DFT results

1. antiferroelectric KCN: vdW-DF3-opt1 conventional cell volume 127.7 Å³, number of formula units Z 2
2. C₄H₅N₃O₂ (P1, no. 1): HSE06+D3(BJ) conventional cell volume 136.1 Å³, number of formula units Z 1, volume per atom 9.719 Å³